Computed values

According to HSE06, Co3GeTe4 (space group I-42m) (no spin) (remark: doubtful: it relaxed to a cell whose proportions differ from the given one's by over 8%) has a volume of 23.4 Å³ per atom. At the PBEsol level, the point defect S_Se in MnNi3Se4 (space group P-43m, cubic) (1 in 16) shows a substitution energy of -0.46 eV. At the r2SCAN level, MgNi4Sn5 (space group C2/m, monoclinic) shows an interband ε2 (3 eV) of 11 and an interband ε2 (5 eV) of 8.9. At the r2SCAN with spin–orbit coupling level, Mg2ZnCrN4 (space group I-42m) (remark: The undoped crystal's own electrons and holes change the coefficient by 10 μV/K or more up to 10¹⁹ per cm³ at 900 K, and the second set's often at heavier doping and lower temperature too. Those values hang on the gap, and on giving electrons and holes the same relaxation time. r2SCAN usually makes a gap too narrow. HSE06 gives these bands a gap of 1.91 eV) shows a undoped Seebeck coefficient with scattering by density of states (600 K) of -818 μV/K and a undoped Seebeck coefficient with scattering by density of states (900 K) of -552 μV/K. According to r2SCAN+rVV10, a C2/m BiS2(10-1)/Immm Sr2PdO3(101) stack has a work of separation of 1.30 J/m², a shortest distance across of 2.16 Å and an interface dipole of 2.56 eV. According to r2SCAN, HoHSe (space group P-6m2, hexagonal) has a bulk modulus of 92 GPa. At the r2SCAN level, La3ThPa2N6 (space group C2/m, monoclinic) shows a reflectance (450 nm) of 16 %, a reflectance (550 nm) of 32 %, a reflectance (633 nm) of 38 % and a reflectance (650 nm) of 40 %. According to r2SCAN+rVV10 with HSE06 band edges, the point defect Se_Ga in Ga2TeSe2 (space group I4_1md, tetragonal) (remark: further charges may be stable) has an emission width at 300 K (electron capture at charge 0) of 0.38 eV. At the r2SCAN level, the point defect Ga_Al (site 2 of 4) in InAl4PAs4 (space group Imm2, orthorhombic) (1 in 20) shows a lattice constant a of 4.040 Å, a lattice constant b of 4.040 Å, a lattice constant c of 28.65 Å, a mean distance from the doped site to its 4 nearest neighbours of 2.466 Å and a change in volume per atom of -0.017 %. According to r2SCAN, Mg5AgIn8 (space group I-4) has a formation energy of -0.05 eV per atom. At the MVS level, Co2C (space group Pnnm) shows a density of states within about 0.2 eV of the Fermi level of 0.942 states/eV per atom. At the r2SCAN+rVV10 level, a-ZrLaTiSiOx (Zr:La:Ti:Si = 51:26:12:11) (remark: a learned potential made the glass; this method failed its lab check; its conductivities tend to be low) shows a Allen-Feldman thermal conductivity (100 K) of 0.415 W/(m K), a Allen-Feldman thermal conductivity (150 K) of 0.577 W/(m K), a Allen-Feldman thermal conductivity (200 K) of 0.692 W/(m K), a Allen-Feldman thermal conductivity (250 K) of 0.773 W/(m K), a Allen-Feldman thermal conductivity (400 K) of 0.899 W/(m K) and a Allen-Feldman thermal conductivity (500 K) of 0.938 W/(m K). At the r2SCAN level, Y2Co2Sn (space group C2/c, monoclinic) shows an electrons per atom (filled shells, Y 4d) of 2.2, a band centre from the Fermi level (filled shells, Y 4d) of -1.93 eV, an electrons per atom (filled shells, Co 3d) of 7.9, a band centre from the Fermi level (filled shells, Co 3d) of -1.94 eV, an electrons per atom (filled shells, Sn 5s) of 1.4 and a band centre from the Fermi level (filled shells, Sn 5s) of -7.90 eV. According to r2SCAN, Sc5In2Ga2 (space group Cmce, orthorhombic) has a field gradient Vzz (In) of 14.0 ×10²¹ V/m², a field gradient's asymmetry (In) of 0.33, a quadrupole coupling size (In) of 261 MHz, a highest NQR line (In) of 43.2 MHz, a field gradient Vzz (Ga) of 2.65 ×10²¹ V/m² and a field gradient's asymmetry (Ga) of 0.84. According to PET-OMAD-S (machine-learned potential), the point defect Sc_Zr in Zr3O (space group P6_322, hexagonal) (1 in 18) has a substitution energy of -0.22 eV. According to HSE06 with spin–orbit coupling, conduction electrons in MgZn7Se8 (space group F-43m, cubic) has a highest power factor over relaxation time (300 K) of 1.5 ×10¹⁰ W/(m K² s), a highest power factor over relaxation time (600 K) of 4.2 ×10¹⁰ W/(m K² s) and a highest power factor over relaxation time (900 K) of 7.4 ×10¹⁰ W/(m K² s). At the r2SCAN+rVV10 level, CsSmSnS3 (space group P2_1/m, monoclinic) (remark: 4f levels left out) shows an energy above hull of 25 meV/atom, a density of 4.28 g/cm³ and a formation energy with spin-orbit coupling of -1.582 eV/atom. At the r2SCAN shifted to the HSE06 gap level, CaMoN3 (space group C2/m, monoclinic) shows a calculated onset above band gap of 0.01 eV, an onset of direct absorption at 10 per μm of 1.85 eV, a direct absorption at 589 nm of 19 per μm and an efficiency of an ideal solar cell 0.5 μm thick by direct absorption of 27.4 %. According to r2SCAN+rVV10, gibbsite (Al(OH)3) has a hole mass (at 13° from the normal to the bc plane) of 11 m_e, a hole mass (along b) of 12 m_e and a hole mass (at 13° from c) of 14 m_e. At the HSE06 level, PrY3S6 (space group P21/m) shows an electronic permittivity of 5.95, a refractive index of 2.44, a birefringence of 0.041, a reflectance below the gap of 0.175 and an electronic polarisability of 35.6 Å³ per formula unit. At the HSEsol level, the Mg2HgZnSe4 (1 0 0) surface (space group I-42m, tetragonal) (8.9 Å film) shows a calculated smallest direct gap of 1.890 eV. At the r2SCAN+rVV10 level, RuSnSi2As5 (space group Pca21) shows a volume of 20.4 Å³ per atom. At the r2SCAN level, BiGaCr2S6 (space group P21/m) shows a Neel temperature of 98 K, a mean field temperature of 199 K, a Curie Weiss temperature of 166 K, a magnon bandwidth of 59 meV, a fastest magnon speed of 2.1 km/s and a slowest magnon speed of 0.90 km/s. At the PBEsol level, Bi3Sb2S (space group P-3m1, trigonal) shows an elastic constant C33 of 69.32 GPa, an elastic constant C44 of 39.43 GPa, a Poisson's ratio (Hill average) of 0.363, a longitudinal speed of sound in a polycrystal of 3.154 km/s, a transverse speed of sound in a polycrystal of 1.463 km/s and an elastic Debye temperature of 159.9 K.